Crystal	Space group	Method	450 nm reflectance [%]	550 nm reflectance [%]	633 nm reflectance [%]	650 nm reflectance [%]
intermetallic Y4MgZnAl2	R-3m	DFT-r2SCAN	56	56	57	57
intermetallic Y3Ir2PdAl3	P-62m	DFT-r2SCAN	53	48	54	56
intermetallic Nb8Ir	Fmmm	DFT-r2SCAN	60	66	66	66
intermetallic Sr2Ga3	Fdd2	DFT-r2SCAN	54	61	60	60
W2Rh3B5	Imm2	DFT-r2SCAN	57	55	56	57
intermetallic BaAu3	R-3m	DFT-r2SCAN	42	46	58	60
strontium palladium platinum germanide (Sr2Pd3PtGe4)	P-4m2	DFT-r2SCAN	47	64	70	70
intermetallic Ba2SrMg2In2	R-3m	DFT-r2SCAN	51	56	59	59
intermetallic Ti2PdAuAl2	P-6m2	DFT-r2SCAN	43	53	56	56
barium nickel phosphide (BaNi2P2)	Fddd	DFT-r2SCAN	27	40	53	57
Ta3Cu3N	Fd-3m	DFT-r2SCAN	45	53	52	53
intermetallic Ca2Rh3IrGa4	P-4m2	DFT-r2SCAN	56	60	63	63
yttrium scandium hafnium arsenide (Y2ScHfAs4)	P2/m	DFT-r2SCAN	41	39	35	35
lanthanum rhodium zinc germanide (La2RhZn3Ge4)	P-4m2	DFT-r2SCAN	53	60	62	61
intermetallic Ni2Cu2Zn7	Imm2	DFT-r2SCAN	57	59	67	69
intermetallic La3Y2Ag3	Immm	DFT-r2SCAN	52	55	55	56
strontium gallium silicide (Sr2GaSi3)	Fmmm	DFT-r2SCAN	35	27	28	33
Bi2Ca6NO	Fm-3m	DFT-r2SCAN	32	23	16	14
intermetallic CaPd2In	P63/mmc	DFT-r2SCAN	48	50	61	65
ZrNiAs	P-6m2	DFT-r2SCAN	42	45	45	45
tungsten oxide (W3O8)	Cmmm	r2SCAN+U	16	9	13	18
intermetallic La7Ni3	P63mc	DFT-r2SCAN	57	65	64	64
intermetallic NiAuSn2	Pmmn	DFT-r2SCAN	61	64	66	67
AgTa4Se6S2	C2/m	r2SCAN+rVV10	32	31	29	29